Simulation summary

monoclinic VFe2Pd6 (space group C2/m) was studied in r2SCAN with spin–orbit coupling, where its μ₀H_K equals 1.9 T, its dimensionless magnetic hardness (κ) equals 1.42, its theoretical maximum energy product equals 45 kJ/m³ and its spin contribution to the magnetization equals 0.48 T.